PBEsol run on Na3TaS2Se2 (space group Fmm2) finished: ΔHf = -1.03 eV per atom
r²SCAN run on monoclinic Zn2SiF8 (space group No. 12), evaluated at temperature T = 300 K finished: cubic anharmonic force as a percentage of the harmonic force at classical thermal displacements = 16, percentage share of four-phonon interactions in the scattering of heat-conducting phonons = 16, coherences' conductivity κC as a percentage of total lattice thermal conductivity = 10
HSE06 run on rhombohedral GaPtBa2 (space group No. 160) finished: electronic DOS in a window of about ±0.2 eV centered on the Fermi energy = 0.926 states/eV per atom
r2SCAN+rVV10 run on rhombohedral BiHgAs (space group No. 160) finished: reflection dip wavelength λ_dip = 410 nm, minimum reflectance of the dip = 55 %
r2SCAN+U run on cubic Au3Ni4YO12 (space group No. 204) finished: O-site field-gradient asymmetry parameter = 0.04, magnitude of CQ(O) = 8.51 MHz, highest O NQR frequency = 2.55 MHz
r2SCAN+rVV10 run on W(110) on top of TiN(001) finished: reversible work per unit area to separate the interface into two free surfaces = 3.24 J m⁻², adhesion work (no more than twice the surface energy of the metal) = 3.24 J m⁻², Young's contact angle = 100 °, interlayer distance at the interface = 2.12 Å
r2SCAN+rVV10 run on rhombohedral BiCO3 (space group No. 166) finished: ∂Eg/∂p = -38.1 meV/GPa, computed band-gap deformation potential dE_g/d ln V = 1.70 eV, computed derivative of the smallest direct gap with respect to ln V = 1.40 eV, B = 44.7 GPa
r²SCAN run on rhombohedral AlNb2ZrC2 (space group No. 166) finished: mean atomic volume = 14.1 Å3/atom
r²SCAN run on Fe8Co2Ni (space group C2/m) (remark: metallic, and in good metals electrons carry most of the heat) finished: K/G = 2.08, longitudinal acoustic velocity = 6.17 km s⁻¹, transverse acoustic velocity = 3.34 km s⁻¹, mean sound speed = 3.73 km s⁻¹, Debye temperature TD = 491 K, κph,min = 1.4 W/mK
HSE06 run on Li5Mn3O8 (space group P1) finished: computed min. direct gap = 2.80 eV
r2SCAN+rVV10 run on HfNbPtS6 (space group P3m1) finished: ΔHf = -1.20 eV per atom
PBEsol run on monoclinic Sn2Sb2Te3S2 (space group No. 8), -3% equibiaxial strain in (100) (remark: doubtful) finished: E_strain = 19.28 meV/atom